{"formula": "cubic Tl3Lu", "sg": "Pm-3m, #221", "xc": "r2SCAN", "PDOS(EF) of lutetium 5d orbitals per eV per atom of Lu": 0.72, "PDOS(EF) of lutetium 4f orbitals per eV per atom of Lu": 0.001, "PDOS(EF) of thallium 6s orbitals per eV per atom of Tl": 0.074, "PDOS(EF) of thallium 6p orbitals per eV per atom of Tl": 0.30}